Simulation summary

Formula	Symmetry	System	Functional	Lowest direct QP gap from one-shot GW starting from r2SCAN [eV]	E_g,dir − E_g (G0W0 on r2SCAN) [eV]
Rb2Na3AlO4	C2, No. 5	start: r²SCAN	G0W0@r²SCAN	5.36	0.00
Cs2RbAlBr6	Fm-3m	start: r²SCAN	G0W0@r²SCAN	6.37	0.00
trigonal GeSb2Te4	-	start: r²SCAN	G0W0@r²SCAN	0.63	0.07
LuAlB2O6	C2/c, No. 15	-	G0W0@r²SCAN	9.43	0.16
Li3YAs2	P-3m1, No. 164	-	G0W0@r²SCAN	2.04	1.07
NaBaPtH5	Imm2, No. 44	-	G0W0@r²SCAN	2.47	0.02
LiYSe2	P3m1, No. 156	start: r²SCAN	G0W0@r²SCAN	4.48	0.74
CaZn(CO3)2	R-3, No. 148	-	G0W0@r²SCAN	8.53	1.00